Sr₆Te₃Se₂S (C2/m, #12) by r²SCAN+rVV10 => specific heat at constant volume at 298 K 0.265 kJ/(kg K)
InAlO₃ (Pnma, #62) by r2SCAN meta-GGA => specific heat at constant volume at 298 K 0.474 kJ/(kg K)
SnGeO₃ (C2/c, #15) by r2SCAN meta-GGA => specific heat at constant volume at 298 K 0.407 kJ/(kg K)
Sr₆YMn(BO₃)₆ (P1̄, #2) by r²SCAN+U => specific heat at constant volume at 298 K 0.531 kJ/(kg K)